Pt5Se4 in P21/c / r²SCAN / cell volume V 338.3 Å³ / number of formula units Z 2
AgSbI4 in Imma / r2SCAN+rVV10 / unit-cell volume (24 atoms) 887.0 Å³ / volume per atom 36.96 Å³
Cu2AgSb in P4/mmm / HSE06 / volume of the conventional unit cell (4 atoms) 65.45 Å³ / volume per atom 16.36 Å³
trigonal Se in P3221 / PBE+D3(BJ) / unit cell volume (3 atoms) 73.22 Å³ / volume per atom 24.41 Å³
SrCu7O12 in Im-3 / PBEsol / unit cell volume 382.5 Å³ / number of formula units Z 2
BaZnBi2 in P4/nmm / r2SCAN+rVV10 / volume of the unit cell 253.2 Å³ / number of atoms in the cell 8 / volume per atom 31.65 Å³
Sc2AsTe in P63/mmc / r²SCAN / cell volume V 182.8 Å³ / number of formula units Z 2
Cu2Al2S3Se in C2 / PET-OMAD-S+D3(BJ) (machine-learned potential) / volume of the unit cell 291.8 Å³ / number of formula units Z 2
La4Ru4SiGe3 in I4mm / r²SCAN / cell volume 529.4 Å³ / number of formula units Z 2
SrPbO3 in R-3c / LAK / unit cell volume (hexagonal axes, 30 atoms) 459.2 Å³
Rb6TeI2Br2 in C2/m / r2SCAN+rVV10 / unit cell volume (22 atoms) 1117 Å³ / volume per atom 50.79 Å³
HfMoS3Te in P3m1 / r2SCAN+rVV10 / volume of the conventional unit cell (Z = 1) 129.7 Å³
KTl2InBr4 in P2/m / r²SCAN / unit cell volume 294.5 Å³ / number of atoms in the cell 8 / volume per atom 36.81 Å³
TiNbBi in P4/nmm / HISS / unit-cell volume (Z = 2) 115.0 Å³
SrLa2CSn in P4/mmm / PET-OMAD-S (machine-learned potential) / volume of the unit cell 139.6 Å³ / number of formula units Z 1 / volume per atom 27.92 Å³
Ti3In2Ga3 in P-6m2 / PBE / unit-cell volume 149.0 Å³ / number of formula units Z 1 / volume per atom 18.62 Å³
LiAgMoO4 in I-4 / r2SCAN+rVV10 / conventional cell volume 213.7 Å³ / number of formula units Z 2 / volume per atom 15.27 Å³
Al4CO4 in Cmc21 / MS-PBEl / volume of the conventional unit cell 454.8 Å³ / number of atoms in the cell 36
W6NiGa in Pm-3 / PBEsol / unit-cell volume 118.7 Å³ / number of formula units Z 1 / volume per atom 14.84 Å³
ZnZrO3 in R3c / r²SCAN / cell volume V (hexagonal axes) 350.5 Å³ / number of formula units Z 6
SrAuSi3 in I4mm / PBEsol / unit-cell volume (Z = 2) 189.9 Å³
SrIn2 in P63/mmc / r²SCAN / cell volume V 178.7 Å³ / number of atoms in the cell 6 / volume per atom 29.79 Å³
CoCd3O4 in Pm / PBEsol / conventional cell volume (8 atoms) 117.8 Å³ / volume per atom 14.72 Å³
NaFe3Ge2O8 in Pmna / r2SCAN+U / volume of the unit cell (Z = 2) 299.6 Å³